According to r2SCAN+U, NH₄FeMo₂O₈ [No. 62] has a magnetic moment of 0.00 μB/formula unit.
At the r2SCAN+U+rVV10 level, Cs4LiMn3Br12 [Im-3m] shows a net magnetic moment of 14.0 μB per formula unit.
According to CAM-B3LYP, AsNi₂GaO₆ [No. 146] has a total spin moment of 0.00 μB per formula unit.
According to rev-vdW-DF2, beryllium dihydride [No. 64] has a net moment of 0.00 μB/formula unit.
According to DFT-r2SCAN, RhPd15Cu4 [P4/mmm] has a total spin moment of 4.29 μB per formula unit.
According to optB88-vdW, Tl₃Ti₅ [No. 65] (remark: another spin order may be lower) has a total moment μ_tot of 0.86 μB per formula unit.
According to DFT-PBE, K3MoBr6 [Fm-3m] (remark: another spin order may be lower) has a net moment of 3.0 μB/formula unit.
According to DFT-PBEsol, Tl2Ba2W3O12 [P1] has a total magnetic moment of 0.00 μB/formula unit.